Simulation summary

formula & space group & functional & remark & mixing enthalpy with respect to Pa$\bar{3}$ PbS$_2$ and Pa$\bar{3}$ SnS$_2$ [meV per atom] \\
\hline
rhombohedral Sn$_3$PbS$_8$ & No. 148 & LC-ωPBE & doubtful: it includes the strain energy of another functional's geometry & 0.461 \\